Computed values

We ran r2SCAN+U shifted to the HSE06 gap on NaCeIn2Cl6 (C2/m) and found that its refractive index at 589 nm (along b) is 1.81, its refractive index at 589 nm (along a) is 1.81 and its refractive index at 589 nm (perpendicular to the ab plane) is 1.83. When Y2CoGe6 (Amm2) is calculated with r2SCAN meta-GGA, the nearest neighbours (Co–Ge) is 2.27 Å, the nearest neighbours (Ge–Ge) is 2.48 Å and the nearest neighbours (Y–Ge) is 2.99 Å. We ran r2SCAN meta-GGA on HfNbNi<sub>14</sub> (P4/mmm, no. 123) and found that its net spin moment (with spin-orbit coupling) is 5.51 μB per formula unit. We ran PET-OMat-S (machine-learned potential) on Hf<sub>2</sub>Ni<sub>6</sub>B (Fm-3m, no. 225) (remark: without LO-TO splitting) and found that its top optical phonon is 581 cm⁻¹. When Fr<sub>3</sub>YLu<sub>2</sub>S<sub>6</sub> (C2/m, no. 12) (4 GPa) is calculated with LAK, the computed band gap is 2.47 eV. We ran r2SCAN meta-GGA on Ti<sub>3</sub>Ge (Pmmn, no. 59) (remark: With all its spins parallel, the crystal lies 3.6 meV per spin above this order in r2SCAN, which is far less than in the model. So its spins don't follow the model, and none of these values can be relied on) and found that its Curie Weiss temperature is -4.0 K. When Hf3Co2Rh (P4/mmm) is calculated with r2SCAN meta-GGA, the plasma frequency is 4.36 eV, the rms Fermi velocity is 4.82 ×10⁵ m/s, the resistivity times mean free path is 13.0 ×10⁻¹⁶ Ω m², the lowest plasma frequency is 2.97 eV, the highest plasma frequency is 4.90 eV and the resistivity times mean free path along best axis is 10.4 ×10⁻¹⁶ Ω m². When TiPN<sub>3</sub> (C2/c, no. 15) is calculated with r2SCAN meta-GGA, the elastic constant (C44) is 172 GPa, the elastic constant (C55) is 151 GPa, the elastic constant (C66) is 137 GPa, the elastic constant (C15) is 39.1 GPa, the elastic constant (C25) is 3.6 GPa and the elastic constant (C35) is -1.7 GPa. When FeAuF<sub>6</sub> (R-3, no. 148) is calculated with r2SCAN+U, the rms displacement at 298 K (Fe, c) is 0.079 Å, the rms displacement at 298 K (Fe, perpendicular to c) is 0.084 Å, the rms displacement at 298 K (Au, c) is 0.076 Å, the rms displacement at 298 K (Au, perpendicular to c) is 0.081 Å, the rms displacement at 298 K (F, c) is 0.124 Å and the rms displacement at 298 K (F, perpendicular to c) is 0.117 Å. When electrons in Lu<sub>3</sub>TaO<sub>7</sub> (C222<sub>1</sub>, no. 20) is calculated with HSE06 with spin–orbit coupling, the Seebeck coefficient at 600 K (doping 1e+18 per cm³) is -718 μV/K, the Seebeck coefficient at 600 K (doping 1e+19 per cm³) is -520 μV/K, the Seebeck coefficient at 600 K (doping 1e+20 per cm³) is -326 μV/K and the Seebeck coefficient at 600 K (doping 1e+21 per cm³) is -152 μV/K. When C<sub>12</sub>H<sub>8</sub>Br<sub>2</sub>N<sub>2</sub>O<sub>2</sub> (P2<sub>1</sub>/c, no. 14) is calculated with r2SCAN+rVV10, the mean Bader basin volume (C) is 10.5 Å³, the mean Bader basin volume (H) is 6.2 Å³, the mean Bader basin volume (O) is 15.8 Å³, the mean Bader basin volume (N) is 7.6 Å³ and the mean Bader basin volume (Br) is 35.1 Å³. When CoZrF<sub>6</sub> (R-3m, no. 166) is calculated with r2SCAN+U, the largest spin moment within a sphere is 2.66 μB. We ran r2SCAN meta-GGA on LaAgSbF (P4/nmm, no. 129) and found that its energy above hull is 54 meV/atom, its cohesive energy is 4.55 eV/atom, its density is 7.50 g/cm³ and its formation energy with spin-orbit coupling is -1.989 eV/atom. We ran r2SCAN meta-GGA on Sn₄AsBr₅ (C2/m, no. 12) and found that its volume is 34.2 Å³ per atom. We ran r2SCAN meta-GGA on Y(OH)S (Pnma, no. 62) and found that its net moment is 0.00 μB per atom. We ran PET-OMat-S (machine-learned potential) on CaInAl (P-62m, no. 189) (remark: without LO-TO splitting) and found that its top optical phonon is 243 cm⁻¹. When the P-B pair (PSi–BSi) in Si<sub>2</sub>N<sub>2</sub>O (Cmc2<sub>1</sub>, no. 36) is calculated with r2SCAN meta-GGA, the transition level above valence band (+1/0) is -0.18 eV and the transition level above valence band (0/-2) is 4.56 eV. We ran r2SCAN meta-GGA on ZrTi2Co (Pnma) and found that its reflectance (450 nm) is 56 %, its reflectance (550 nm) is 58 %, its reflectance (633 nm) is 56 % and its reflectance (650 nm) is 56 %. We ran SOGGA on Zn2ScSn (P4/mmm) and found that its lowest optical phonon at the zone centre (negative if imaginary) is 100.4 cm⁻¹. We ran r2SCAN meta-GGA on TiZnAl (P-6m2) (remark: without LO-TO splitting) and found that its top optical phonon is 363 cm⁻¹. When Zr<sub>3</sub>Ti<sub>6</sub>SbO<sub>20</sub> (P1, no. 1) is calculated with r2SCAN meta-GGA, the electronic permittivity by r2SCAN is 5.97. We ran HSE06 hybrid DFT on Rh<sub>2</sub>Pd<sub>3</sub>Pt<sub>3</sub> (C222, no. 21) (remark: doubtful: it includes the strain energy of another functional's geometry) and found that its energy of formation is 0.02 eV per atom. We ran r2SCAN meta-GGA on Ni<sub>3</sub>Ga<sub>2</sub> (R-3m, no. 166) and found that its states at the Fermi level is 0.36 per eV per atom. We ran r2SCAN+rVV10 on rhombohedral cadmium chloride (0001)/orthorhombic germanium selenide (100) and found that its work of separation is 0.227 J/m², its shortest distance across is 3.39 Å and its interface dipole is -0.0747 eV. When CuHg<sub>2</sub>GaSe<sub>4</sub> (I-4, no. 82) is calculated with HSE06 hybrid DFT, the computed least direct gap is 0.49 eV, the computed band gap with spin-orbit coupling is 0.39 eV and the computed least direct gap with spin-orbit coupling is 0.39 eV. We ran HSE06 hybrid DFT on CaNi<sub>3</sub>Si<sub>2</sub> (P6/mmm, no. 191) and found that its computed band gap is 0.00 eV. When Hf<sub>3</sub>TiC<sub>2</sub>Ge<sub>2</sub> (P3m1, no. 156) is calculated with PET-OMat-S (machine-learned potential), the lowest optical phonon at the zone centre (negative if imaginary) is 63.63 cm⁻¹. We ran r2SCAN+rVV10 on C2H7N4NaO2 (Pnma) and found that its electrons per atom (filled shells, H 1s) is 0.5 and its band centre from the valence band top (filled shells, H 1s) is -4.91 eV. When CsLiI<sub>2</sub> (Immm, no. 71) is calculated with PET-OMat-S (machine-learned potential), the energy of formation is -1.50 eV per atom. When GeAs<sub>2</sub>O<sub>4</sub> (P2<sub>1</sub>/c, no. 14) is calculated with r2SCAN meta-GGA, the mean Bader charge (Ge) is 1.38 e, the mean Bader charge (As) is 1.80 e and the mean Bader charge (O) is -1.24 e. We ran r2SCAN meta-GGA on Ruddlesden-Popper Sr<sub>2</sub>FeO<sub>4</sub> and found that its density is 5.37 g/cm³, its energy above competing phases is -22 meV/atom, its cohesive energy is 5.33 eV/atom and its states at Fermi level is 0.11 per eV per atom. We ran MACE-MPA-0 (machine-learned potential) on La<sub>2</sub>CoRu<sub>2</sub>Ni (C2/m, no. 12) and found that its bulk modulus is 113 GPa.